1. CsH3PO3F (space group No. 14): r2SCAN+rVV10 distance to the next valence band 0.00 eV